Computed values

Formula & Space group & Method & Result \\
\hline
La$_2$MgGa$_2$ & P4/mbm & DFT-PBEsol & volume of the unit cell (10 atoms) 259.0 Å³ \\
cristobalite-like boron phosphate & - & DFT-r2SCAN & volume of the unit cell 126.1 Å³; number of atoms in the cell 12 \\
CsInTe$_2$ & I$\bar{4}$m2 & DFT (LDA) & volume of the unit cell 296.0 Å³; number of formula units Z 2 \\
anatase (titanium dioxide) & - & DFT-PBEsol & volume of the unit cell 136.6 Å³; number of formula units Z 4; volume per atom 11.38 Å³ \\
TaNb2Zn & P4/mmm & DFT-r2SCAN & volume of the unit cell 68.00 Å³; number of formula units Z 1; volume per atom 17.00 Å³ \\
SrPb$_2$Te$_3$ & P$\bar{3}$m1 & DFT-PBEsol & volume of the unit cell (Z = 1) 206.4 Å³ \\
Eu$_2$NF$_2$ & P$\bar{3}$m1 & DFT-PBE & volume of the unit cell (5 atoms) 80.90 Å³ \\
In$_4$GeS$_3$ & Pmmn & r2SCAN+rVV10 & volume of the unit cell (16 atoms) 406.3 Å³ \\